DFT results

Within r2SCAN+rVV10, trigonal Gd2SbI2 (P-3m1) is found to have an absorption of a small sphere in water (400 to 700 nm) of 13 μm²/μm³ and an absorption of a small sphere in water (700 to 1350 nm) of 11 μm²/μm³.
Within r2SCAN meta-GGA, orthorhombic Zr6NbRh5 (Immm) is found to have an absorption of a small sphere in water (400 to 700 nm) of 15 μm²/μm³ and an absorption of a small sphere in water (700 to 1350 nm) of 4.0 μm²/μm³.
rhombohedral Sc4MgGa3 (R-3m) was studied in r2SCAN meta-GGA, where its absorption of a small sphere in water (400 to 700 nm) equals 14 μm²/μm³ and its absorption of a small sphere in water (700 to 1350 nm) equals 3.3 μm²/μm³.
Within r2SCAN meta-GGA, Th3Co3Sb4 (I-43d) is found to have an absorption of a small sphere in water (400 to 700 nm) of 9.2 μm²/μm³ and an absorption of a small sphere in water (700 to 1350 nm) of 3.4 μm²/μm³.
Within r2SCAN meta-GGA, tetragonal Zr4Zn (I4/m) is found to have an absorption of a small sphere in water (400 to 700 nm) of 14 μm²/μm³ and an absorption of a small sphere in water (700 to 1350 nm) of 3.7 μm²/μm³.
Within r2SCAN meta-GGA, orthorhombic Cu5Sn (Cmmm) is found to have an absorption of a small sphere in water (400 to 700 nm) of 23 μm²/μm³ and an absorption of a small sphere in water (700 to 1350 nm) of 1.9 μm²/μm³.
Within r2SCAN meta-GGA, orthorhombic Gd2Ir2Be (Immm) is found to have an absorption of a small sphere in water (400 to 700 nm) of 13 μm²/μm³ and an absorption of a small sphere in water (700 to 1350 nm) of 6.1 μm²/μm³.
tetragonal BaSc2Pt2 (I4/mmm) was studied in r2SCAN meta-GGA, where its absorption of a small sphere in water (400 to 700 nm) equals 24 μm²/μm³ and its absorption of a small sphere in water (700 to 1350 nm) equals 5.8 μm²/μm³.
Within r2SCAN meta-GGA, ScPd3Sn2 (Cmmm) is found to have an absorption of a small sphere in water (400 to 700 nm) of 19 μm²/μm³ and an absorption of a small sphere in water (700 to 1350 nm) of 4.5 μm²/μm³.
Within r2SCAN meta-GGA, tetragonal Cu3MnS4 (I-42m) is found to have an absorption of a small sphere in water (400 to 700 nm) of 14 μm²/μm³ and an absorption of a small sphere in water (700 to 1350 nm) of 30 μm²/μm³.
AuBiSb (P213) was studied in r2SCAN+rVV10, where its absorption of a small sphere in water (400 to 700 nm) equals 10 μm²/μm³ and its absorption of a small sphere in water (700 to 1350 nm) equals 3.4 μm²/μm³.
Within r2SCAN meta-GGA, monoclinic La8MgAg2 (C2/m) is found to have an absorption of a small sphere in water (400 to 700 nm) of 19 μm²/μm³ and an absorption of a small sphere in water (700 to 1350 nm) of 3.8 μm²/μm³.